Simulation summary

r2SCAN meta-GGA predicts that Pd6AlSb2 (space group P-62m) has a Re(ε) at 633 nm of -0.33 and an imaginary part of the dielectric function at 633 nm of 26.
r2SCAN meta-GGA predicts that orthorhombic Ga2In2BAs5 (space group #44) (ordered, space group Imm2, 60% unlike pairs) has a volume per atom of 23 Å3/atom.
r2SCAN meta-GGA predicts that Mn3S4 (space group Fd-3m) has a mean Bader charge on manganese atoms of 1.31 e and a mean Bader charge on sulfur atoms of -0.99 e.
r²SCAN + SOC predicts that monoclinic CrYTlCl6 (space group #5) has a Cr orbital magnetic moment (spin quantization axis along [1 0 −0.72]) of -0.031 μ_B.
HSE06 + SOC predicts that orthorhombic OsZrSi (space group #62) has an intrinsic thermopower at 300 K of 68 uV/K, an intrinsic thermopower at 600 K of 26 uV/K and an intrinsic thermopower at 900 K of -16 uV/K.
HSE06 hybrid DFT gives monoclinic Zn4Hg2TeSSe4 (space group #5) a crystallographic density D_x of 6.188 g/cm³, an average nearest-neighbor distance of 2.484 Å, a unit-cell edge length a of 5.863 Å, a lattice parameter b of 17.77 Å, a length of lattice vector c of 5.862 Å and a β (conventional cell) of 90.19 degrees.
r2SCAN meta-GGA predicts that triclinic Ta2Sr6O11 (space group #1) has a stiffness coefficient c11 of 154 GPa, a stiffness coefficient c12 of 67.3 GPa, a stiffness coefficient c13 of 62.7 GPa, a stiffness coefficient c22 of 162 GPa, a stiffness coefficient c23 of 63.3 GPa and a stiffness coefficient c33 of 204 GPa.
r²SCAN+rVV10 gives C18H34B2FeN2 (space group P-1) an energy above the convex hull of 188 meV atom⁻¹, a cohesive energy per atom of 4.41 eV/atom and a crystallographic density D_x of 1.29 g/cm³.